Simulation summary

## film of tetragonal Ni₂B (101) on fcc Cu (100), coincidence cell 3
r2SCAN+rVV10 results
work of separation: 3.87 J/m²
shortest distance across: 2.05 Å
contact potential: 0.294 eV

## Im-3m W(111) on P63/mmc MoSe2(0001)
r2SCAN+rVV10 results
remark: this method failed a lab check: work of separation
work of separation: 1.35 J/m²

## film of tetragonal WB (001) on orthorhombic Cu₃Sn (001)
r2SCAN+rVV10 results
work of separation: 2.57 J/m²
shortest distance across: 2.12 Å
contact potential: 0.0889 eV

## film of tetragonal AlInAs₂ (100) [zincblende (110)] on cubic Rb₂SnCl₆ (110)
r2SCAN+rVV10 results
work of separation: 0.73 J/m²
shortest distance across: 2.19 Å
interface dipole: 0.95 eV

## film of L12 Ni₃Si (100) on rock-salt NdTe (100)
r2SCAN+rVV10 results
work of separation: 2.62 J/m²
shortest distance across: 2.53 Å
contact potential: 1.90 eV

## TiAl (101)/LiYF₄ (112)
r2SCAN+rVV10 results
remark: this method failed a lab check: a work of adhesion's change between two substrates
work of separation: 0.74 J/m²
work of adhesion (at most twice the metal's surface energy): 0.74 J/m²
contact angle: 130 degrees

## film of tetragonal Cu₂HgSiTe₄ (001) on trigonal BaMg₂P₂ (101̄1)
r2SCAN+rVV10 results
work of separation: 0.77 J/m²
shortest distance across: 2.25 Å
interface dipole: 0.98 eV

## Rh (001)/baddeleyite-type ZrO₂ (111)
r2SCAN+rVV10 results
remark: this method failed a lab check: a work of adhesion's change between two substrates
work of separation: 1.68 J/m²
work of adhesion (at most twice the metal's surface energy): 1.68 J/m²
contact angle: 117 degrees

## Cmcm Nb2B3(010) on P21/c La2SiO5(010), fit 2
r2SCAN+rVV10 results
remark: this method failed a lab check: work of separation
work of separation: 1.33 J/m²

## film of body-centered tetragonal In (110) on cubic CaTe (100)
r2SCAN+rVV10 results
remark: this method failed a lab check: work of separation
work of separation: 0.447 J/m²

## film of cubic TaN (100) on cubic BaS (100)
r2SCAN+rVV10 results
remark: this method failed a lab check: work of separation
work of separation: 0.872 J/m²

## NiAl (110)/ZrSi (210)
r2SCAN+rVV10 results
work of separation: 2.78 J/m²
work of adhesion (at most twice the metal's surface energy): 2.78 J/m²
contact angle: 67 degrees
spacing: 1.76 Å

## Au (001)/MoSi-terminated Mo₅Si₃ (110)
r2SCAN+rVV10 results
work of separation: 3.30 J/m²
work of adhesion (at most twice the metal's surface energy): 2.79 J/m²
contact angle: 0 degrees
spacing: 1.76 Å

## film of orthorhombic LaYO₃ (100) on cubic PbS (110)
r2SCAN+rVV10 results
work of separation: 1.06 J/m²
shortest distance across: 2.30 Å
interface dipole: -0.57 eV

## P42/mnm IrO2(100) on F-43m BP(110)
r2SCAN+rVV10 results
remark: this method failed a lab check: work of separation
work of separation: 5.58 J/m²

## film of orthorhombic YCuS₂ (001) on cubic GaAs (111)A, coincidence cell 3
r2SCAN+rVV10 results
work of separation: 0.576 J/m²
shortest distance across: 2.33 Å
interface dipole: -0.259 eV

## Cmcm AgCuS(010) on Pmc21 InGaN2(100) [wurtzite (11-20)]
r2SCAN+rVV10 results
work of separation: 1.22 J/m²
shortest distance across: 1.74 Å
interface dipole: 1.24 eV

## film of orthorhombic GdAlO₃ (110) on hexagonal BN (0001)
r2SCAN+rVV10 results
work of separation: 0.457 J/m²
shortest distance across: 2.68 Å
interface dipole: 0.289 eV

## film of rhombohedral ScBO₃ (101̄4) on trigonal Li₂ZrF₆ (101̄0)
r2SCAN+rVV10 results
work of separation: 0.66 J/m²
shortest distance across: 1.86 Å
interface dipole: 1.38 eV

## film of fluorite CaF₂ (110) on tetragonal CuBSe₂ (101), coincidence cell 2
r2SCAN+rVV10 results
work of separation: 0.415 J/m²
shortest distance across: 2.05 Å
interface dipole: -1.45 eV

## Pm-3m Cu3Au(100) on Pm-3m BaNbO3(100)
r2SCAN+rVV10 results
work of separation: 1.66 J/m²
shortest distance across: 2.17 Å
contact potential: 2.06 eV

## film of orthorhombic W₂C (101) on cubic Ca (111)
r2SCAN+rVV10 results
work of separation: 2.65 J/m²
shortest distance across: 2.48 Å
contact potential: 1.15 eV

## P4/nmm LaSF(001) on Ia-3 Lu2O3(110)
r2SCAN+rVV10 results
work of separation: 0.88 J/m²
shortest distance across: 2.13 Å
interface dipole: 1.76 eV

## Ag (111)/Cu₂O (111)
r2SCAN+rVV10 results
remark: this method failed a lab check: a work of adhesion's change between two substrates
work of separation: 1.59 J/m²
work of adhesion (at most twice the metal's surface energy): 1.59 J/m²
contact angle: 73 degrees